Computed values

DFT (r2SCAN) run on Fe2Co5 in #71 (remark: another spin order may be lower) finished: total spin moment per formula unit = 14.24 μB
DFT (r2SCAN) run on Ba2SrO3 in #164 finished: magnetic moment per formula unit = 0.00 μB
DFT-PBEsol run on CoNi2CuPt in #5 (remark: another spin order may be lower) finished: total spin moment = 3.08 μB per formula unit
DFT (r2SCAN) run on Cu2Ta4O11 in #40 finished: total spin moment per formula unit = 0.00 μB
DFT (r2SCAN) run on PrCu4Ga8 in #139 (remark: 4f moments left out) finished: magnetic moment = 0.00 μB/formula unit
DFT (r2SCAN) run on Y4CoPd3 in #123 finished: total spin moment = 0.00 μB per formula unit
r2SCAN+rVV10 run on In2NpBr8 in C2/m finished: magnetic moment = 3.00 μB per formula unit
hybrid DFT (HSE06) run on silver orthovanadate (Ag3VO4) in #63 finished: net moment per formula unit = 0.00 μB
DFT (r2SCAN) run on CeTh7O16 in #12 finished: M_tot = 0.00 μB per formula unit
DFT-PBEsol run on CoPtMn2 in #119 (remark: doubtful: it relaxed to a cell whose proportions differ from the given one's by over 8%; another spin order may be lower) finished: net moment per formula unit = 1.06 μB
DFT (r2SCAN) run on MgNiSnO4 in #91 finished: total magnetic moment = 0.00 μB/formula unit
DFT (r2SCAN) run on YFe3 in #166 finished: total magnetization per formula unit = 6.54 μB
HSEsol run on monoclinic BaBiO3 in C2/m finished: magnetic moment = 0.00 μB per formula unit
DFT-PBE run on NaRhO2 in #166 finished: total magnetization per formula unit = 0.00 μB
DFT (r2SCAN) run on Mg32Rh31PbSi32 in #8 finished: magnetic moment per formula unit = 0.00 μB
r2SCAN+rVV10 run on Y2SbO5 in #2 finished: total spin moment per formula unit = 0.00 μB
r2SCAN+rVV10 run on ZnLa2MnO6 in #148 (remark: other calculations of this phase find no net moment) finished: net magnetic moment = 3.0 μB per formula unit
r2SCAN+rVV10 run on Ga3Se2S2 in #12 finished: magnetic moment = 0.00 μB per formula unit
HSE06+D3 run on NaGeTaO5 in #15 finished: total magnetic moment per formula unit = 0.00 μB
PBE0 run on Ba3La8AgF32 in #1 (remark: the magnetic order is undecided) finished: net magnetic moment = 1.00 μB/formula unit
r2SCAN+rVV10 run on CsCd4As3 in P4/mmm finished: total spin moment = 0.00 μB/formula unit
r2SCAN+U run on Cs2TiVBr6 in #164 (remark: the magnetic order is undecided) finished: net magnetic moment = 0.00 μB per formula unit
DFT (r2SCAN) run on InGaS3 in #160 finished: net moment per formula unit = 0.00 μB
r2SCAN+rVV10 run on KCd4Sb3 in R-3m finished: M_tot = 0.00 μB per formula unit
DFT-PBEsol run on Mn5Co6Zn in #65 (remark: another spin order may be lower) finished: magnetic moment = 19.14 μB/formula unit
TASK run on Ba3NiO4 in R-3c finished: total magnetization per formula unit = 2.00 μB
HSE06+D3 run on AgScP2Se6 in P-31c finished: total magnetic moment = 0.00 μB per formula unit
DFT (r2SCAN) run on ZrNbB3 in #63 finished: net moment per formula unit = 0.00 μB
r2SCAN+rVV10 run on CdI2-type cobalt(II) bromide finished: magnetic moment per formula unit = 0.00 μB
hybrid DFT (HSE06) run on La2MnAlSe6 in Fm-3m (remark: another spin order may be lower) finished: total magnetic moment = 4.03 μB/formula unit
DFT (r2SCAN) run on TiNbO4 in #119 finished: total spin moment per formula unit = 0.67 μB
PBE0 run on potassium tetrafluoroiodate (KIF4) in #13 finished: total magnetization per formula unit = 0.00 μB